Bi5V2O12 (C2) by r2SCAN+U → NN V–O separation 1.75 Å, NN Bi–O separation 2.31 Å
Sc2CrC2 (C2/m) by DFT (r2SCAN) → NN Cr–C separation 1.85 Å, NN Sc–C separation 2.22 Å
In3SnO6 (R-3) by DFT (r2SCAN) → NN Sn–O separation 2.09 Å, NN In–O separation 2.17 Å
YPt3P (I4mm) by DFT (r2SCAN) → NN Pt–P separation 2.23 Å, NN Y–Pt separation 2.95 Å
hydroxylborite (Mg3(BO3)(OH)3) by DFT (r2SCAN) → NN H–O separation 0.96 Å, NN B–O separation 1.39 Å, NN Mg–O separation 2.05 Å
TiNb14Pt (Cmmm) by DFT (r2SCAN) → Nb–Nb nearest-neighbor distance 2.77 Å, NN Ti–Nb separation 2.81 Å, NN Nb–Pt separation 2.82 Å
KNpSn2Cl8 (P-1) by r2SCAN+rVV10 → NN Sn–Cl separation 2.53 Å, NN Np–Cl separation 2.74 Å, NN K–Cl separation 3.06 Å
Bi3Te2S2 (C2/m) by r2SCAN+rVV10 → NN Bi–S separation 2.77 Å, NN Bi–Te separation 3.20 Å
HfIrPdGa (I-4m2) by DFT (r2SCAN) → NN Hf–Ir separation 2.78 Å, NN Hf–Pd separation 2.78 Å, NN Ir–Ga separation 2.78 Å
Ba3Fe2MoO9 (P-3m1) by r2SCAN+U → NN Mo–O separation 1.93 Å, NN Fe–O separation 1.94 Å, NN Ba–O separation 2.84 Å
thiourea (CH4N2S) (Pnma) by r2SCAN+rVV10 → NN H–N separation 1.01 Å, NN C–N separation 1.33 Å, NN C–S separation 1.71 Å
Ca6PdAg3 (P2_1/m) by DFT (r2SCAN) → Ag–Ag nearest-neighbor distance 2.83 Å, NN Pd–Ag separation 2.94 Å, NN Ca–Pd separation 2.98 Å, NN Ca–Ag separation 2.99 Å
SrLa2InN (P4/mmm) by r2SCAN+rVV10 → NN La–N separation 2.56 Å, NN Sr–N separation 2.61 Å, NN Sr–In separation 3.62 Å
LiVIrGa (F-43m) by DFT (r2SCAN) → NN Li–Ga separation 2.57 Å, NN Li–V separation 2.57 Å, NN V–Ir separation 2.57 Å
Ce2NI3 (C2/m) by r2SCAN+rVV10 → NN Ce–N separation 2.29 Å, NN Ce–I separation 3.22 Å
CaAl3AmO7 (P2_1) by DFT (r2SCAN) → NN Al–O separation 1.74 Å, NN Am–O separation 2.37 Å, NN Ca–O separation 2.38 Å
Rb4Mg3MnF12 (Im-3m) by r2SCAN+U → NN Mg–F separation 1.98 Å, NN Mn–F separation 2.12 Å, NN Rb–F separation 2.90 Å
Nb3Ir2Pt (P4/mmm) by DFT (r2SCAN) → NN Nb–Ir separation 2.77 Å, Pt–Pt nearest-neighbor distance 2.84 Å
Y2BiPaO8 (P2/m) by DFT (r2SCAN) → NN Bi–O separation 2.07 Å, NN Pa–O separation 2.17 Å, NN Y–O separation 2.24 Å
VCr5 (Cmmm) by DFT (r2SCAN) → Cr–Cr nearest-neighbor distance 2.55 Å, NN V–Cr separation 2.56 Å
CaNiPt (Imma) by DFT (r2SCAN) → Ni–Ni nearest-neighbor distance 2.54 Å, NN Ni–Pt separation 2.60 Å, NN Ca–Ni separation 2.99 Å
C15H15Br2Cu2N3O3 (P-1) by r2SCAN+rVV10 → NN H–C separation 1.08 Å, NN N–C separation 1.29 Å, NN C–O separation 1.33 Å, C–C nearest-neighbor distance 1.39 Å, NN N–Cu separation 1.91 Å, NN Cu–Br separation 2.36 Å
La3Mg2Ni4 (C2/m) by DFT (r2SCAN) → Ni–Ni nearest-neighbor distance 2.48 Å, NN Mg–Ni separation 2.58 Å, NN La–Ni separation 2.92 Å
C2H5N3OS (P2_1/c) by r2SCAN+rVV10 → NN H–N separation 1.01 Å, NN C–H separation 1.10 Å, NN C–O separation 1.23 Å, NN C–N separation 1.32 Å, NN C–S separation 1.70 Å